With PET-MAD-S 1.6 (machine-learned potential), we obtain for Sc2InY2N5 (space group Immm) a volume of the conventional unit cell (Z = 2) of 259.4 Å³.
With r²SCAN+D3(BJ), we obtain for GaHgTeI (space group No. 156) a conventional cell volume of 133.3 Å³ and a number of formula units Z of 1.
With DFT (r2SCAN), we obtain for Hf3MoC4 (space group R-3m) a conventional cell volume (hexagonal axes) of 284.9 Å³ and a number of atoms in the cell of 24.
Calculations on In8Se5S3 (space group No. 8) with rev-vdW-DF2 yield a volume of the unit cell of 924.7 Å³, a number of formula units Z of 2 and a volume per atom of 28.90 Å³.
With PET-OMAD-S (machine-learned potential), we obtain for Al2PSb (space group No. 156) a unit-cell volume of 97.85 Å³, a number of formula units Z of 1 and a volume per atom of 24.46 Å³.
Calculations on NiO2F (space group No. 20) with hybrid DFT (HSE06) yield a unit cell volume of 155.5 Å³ and a number of formula units Z of 4.
Calculations on Zr2Co3Si4 (space group Cmce) with DFT (r2SCAN) yield a unit cell volume of 478.4 Å³ and a number of formula units Z of 4.
Calculations on calcite-type scandium orthoborate with SevenNet-l3i5 (machine-learned potential) yield a conventional cell volume (hexagonal axes, Z = 6) of 308.4 Å³.
Calculations on LaMnInS3 (space group P21/m) with r²SCAN+rVV10 yield a unit-cell volume of 296.2 Å³ and a number of formula units Z of 2.
Calculations on AlIn2PAs2 (space group No. 156) with DFT (PBEsol) yield a volume of the unit cell of 152.6 Å³, a number of atoms in the cell of 6 and a volume per atom of 25.43 Å³.
Calculations on SnGd2O4 (space group No. 62) with r²SCAN+rVV10 yield a cell volume V (Z = 4) of 469.8 Å³.
With DFT (PBE), we obtain for Li6PAs (space group No. 187) a volume of the conventional unit cell of 122.6 Å³ and a number of formula units Z of 1.